Calculated properties

Formula  Space group  Theory  Remark  Result
NaLi3Cu2Sn2  P-4m2  DFT (r2SCAN)  -  conventional cell volume 132.0 Å³; number of formula units Z 1
Sn₂PbGeTe₄  Cm  r²SCAN+rVV10  -  conventional cell volume (Z = 2) 503.4 Å³; volume per atom 31.46 Å³
Al₇Ni₁₆Dy₆  Fm3̄m  DFT (r2SCAN)  -  cell volume 1704 Å³; number of atoms in the cell 116; volume per atom 14.69 Å³
GaNiCe  Pnma  DFT (r2SCAN)  -  unit cell volume 220.1 Å³; number of formula units Z 4
In2O  P-3m1  BLYP  doubtful: it relaxed to a cell whose proportions differ from the given one's by over 8%  cell volume V 94.96 Å³; number of formula units Z 1; volume per atom 31.65 Å³
PtSi  Cmcm  optB88-vdW  -  volume of the unit cell 131.5 Å³; number of formula units Z 4
cubic perovskite OsNaO₃  -  DFT (r2SCAN)  -  volume of the unit cell 56.70 Å³; number of formula units Z 1
MnIn₂AlZn₂S₈  C2/m  PET-OMat-S (machine-learned potential)  -  cell volume V 567.0 Å³; number of atoms in the cell 28; volume per atom 20.25 Å³
BaLa9Al2N8  P4/nmm  DFT (r2SCAN)  -  volume of the conventional unit cell 851.6 Å³; number of formula units Z 2
KTcAs  P4/nmm  r²SCAN+rVV10  -  volume of the unit cell 139.3 Å³; number of formula units Z 2
Ruddlesden-Popper Ba2ZrO4  I4/mmm  DFT (r2SCAN)  -  cell volume 239.1 Å³; number of atoms in the cell 14
AgBa₂SbTe  P6₃/mmc  r²SCAN+rVV10  -  volume of the conventional unit cell (Z = 2) 358.0 Å³